Simulation summary

InGe3N5 (P21/c)
functional: r²SCAN
unit-cell volume: 482.0 Å³
number of atoms in the cell: 36

B2 ScAg (Pm-3m)
functional: PBE
unit-cell volume (2 atoms): 40.64 Å³

Hg₃Sb₂Cl₂ (P1̄)
functional: r2SCAN+D3(BJ)
unit-cell volume: 230.5 Å³
number of formula units Z: 1

Ag₂TaNbO₆ (R3̄)
functional: PBEsol
unit-cell volume (hexagonal axes): 359.9 Å³
number of formula units Z: 3
volume per atom: 12.00 Å³

CrWCN (P3m1)
functional: PBEsol
unit-cell volume: 36.67 Å³
number of formula units Z: 1

Zr₄IrPtNi₂Ge₈ (Cm)
functional: MACE-MPA-0 (machine-learned potential)
unit-cell volume: 569.5 Å³
number of formula units Z: 2
volume per atom: 17.80 Å³

orthorhombic FeTe₂
functional: PET-OMat-S (machine-learned potential)
unit-cell volume (Z = 2): 127.6 Å³
volume per atom: 21.26 Å³

TbThAl₄ (P6/mmm)
functional: r²SCAN
unit-cell volume (18 atoms): 399.4 Å³
volume per atom: 22.19 Å³

LaNiGa₅ (P4/mmm)
functional: r²SCAN
unit-cell volume (Z = 1): 131.0 Å³
volume per atom: 18.71 Å³

Sc₂MgZn₈ (Immm)
functional: r²SCAN
unit-cell volume (Z = 2): 364.8 Å³

cubic GeTe
functional: PET-OMat-S (machine-learned potential)
unit-cell volume: 216.1 Å³
number of atoms in the cell: 8
volume per atom: 27.01 Å³

Li₇TaO₆ (R3)
functional: SevenNet-0 (machine-learned potential)
unit-cell volume (hexagonal axes): 400.5 Å³
number of formula units Z: 3

TaNiCo₄ (F4̄3m)
functional: EAM (force field)
unit-cell volume: 293.3 Å³
number of formula units Z: 4
volume per atom: 12.22 Å³

BiSO (I4/mmm)
functional: HSE06
unit-cell volume (Z = 4): 225.1 Å³

Sr₂Co₃Sb₄ (P4̄m2)
functional: PBEsol
unit-cell volume: 200.8 Å³
number of atoms in the cell: 9

ordered CdTe₀.₂₅Se₀.₅S₀.₂₅ (Cm)
functional: r²SCAN
unit-cell volume (32 atoms): 943.9 Å³

V₂W₃Sn (P4/nmm)
functional: r²SCAN
unit-cell volume (Z = 2): 201.8 Å³

Pb2MnSiO6 (P21)
functional: r2SCAN+U
unit-cell volume: 314.8 Å³
number of atoms in the cell: 20

Nb₃AlC₂ (P6₃/mmc)
functional: TM
unit-cell volume: 159.3 Å³
number of atoms in the cell: 12

ScRe6Sn6 (P6/mmm)
functional: PBE
unit-cell volume: 246.2 Å³
number of atoms in the cell: 13
volume per atom: 18.94 Å³

beta-NaFeO2-type ZnGeN₂
functional: PBE+D3
unit-cell volume (16 atoms): 186.9 Å³

B₅N₄P (I4̄m2)
functional: vdW-DF2
unit-cell volume (20 atoms): 143.9 Å³

Sc3AlN4 (C2/m)
functional: PET-OMat-S (machine-learned potential)
unit-cell volume: 173.2 Å³
number of atoms in the cell: 16

MgVCoPd₅ (P4/mmm)
functional: r²SCAN
unit-cell volume: 230.4 Å³
number of formula units Z: 2
volume per atom: 14.40 Å³